## Y4Cu2ZnGa (space group R-3m)
SOGGA results
unit cell volume (hexagonal axes): 503.6 Å³
number of atoms in the cell: 24
volume per atom: 20.98 Å³

## SnO2 (space group P6422)
GGA-PBEsol results
conventional cell volume (Z = 3): 204.0 Å³

## ZrRu2N3 (space group Immm)
MACE-MPA-0 (machine-learned potential) results
volume of the unit cell (12 atoms): 126.6 Å³

## SrMgAgSn2 (space group I-4m2)
r²SCAN results
conventional cell volume (10 atoms): 265.5 Å³

## PdAg3 (space group I4/mmm)
DFT-LDA results
cell volume: 124.1 Å³
number of atoms in the cell: 8
volume per atom: 15.51 Å³

## GaAl2P2N (space group Imm2)
r²SCAN results
unit cell volume: 201.1 Å³
number of formula units Z: 2
volume per atom: 16.76 Å³

## CuGePSe (space group Pca2_1)
r²SCAN results
volume of the conventional unit cell (16 atoms): 324.5 Å³

## LiPoO2Br (space group P21/m)
GGA-PBEsol results
cell volume V (10 atoms): 185.3 Å³

## Ag4CdGe2S7 (space group Cc)
r²SCAN results
unit-cell volume: 1269 Å³
number of atoms in the cell: 56

## Sr7Cr2O11 (space group I4/mmm)
r2SCAN+U results
unit cell volume: 572.4 Å³
number of formula units Z: 2
volume per atom: 14.31 Å³

## SiGe4C (space group P3m1)
HISS results
volume of the unit cell: 109.8 Å³
number of formula units Z: 1

## CeAgCl6 (space group C2/m)
r2SCAN+rVV10 results
unit cell volume: 454.4 Å³
number of atoms in the cell: 16

## Ga5N2P3 (space group R3m)
r²SCAN results
cell volume V (hexagonal axes, Z = 3): 495.8 Å³
volume per atom: 16.53 Å³

## NaBSe2 (space group I-42d)
GGA-PBEsol results
unit-cell volume (Z = 4): 310.9 Å³

## Ba3GaSb3 (space group Cmce)
r2SCAN+rVV10 results
unit-cell volume (56 atoms): 2143 Å³

## K2BiCPO7 (space group P2_1/m)
PET-MAD-S 1.6 (machine-learned potential) results
unit cell volume: 411.5 Å³
number of formula units Z: 2

## wurtzite indium nitride
WC results
unit cell volume: 61.86 Å³
number of atoms in the cell: 4

## SrGaAlS4 (space group P4/nbm)
r²SCAN results
volume of the unit cell: 333.2 Å³
number of atoms in the cell: 14

## Y2Pd4GaGe3 (space group P-4m2)
r²SCAN results
unit cell volume (10 atoms): 182.1 Å³
volume per atom: 18.21 Å³

## CaMg2Bi2 (space group P-3m1)
r2SCAN+rVV10 results
volume of the conventional unit cell: 148.6 Å³
number of formula units Z: 1

## Ba4MgIn3 (space group P4/mmm)
r²SCAN results
cell volume (Z = 1): 316.1 Å³

## SrMg2PtZn (space group I4mm)
PET-OMat-S (machine-learned potential) results
unit cell volume (10 atoms): 232.7 Å³

## calcium metavanadate (space group C2/m)
r²SCAN results
volume of the conventional unit cell: 255.1 Å³
number of formula units Z: 2
volume per atom: 14.17 Å³

## Ge3Si5 (space group Amm2)
GGA-PBEsol results
cell volume V (16 atoms): 337.6 Å³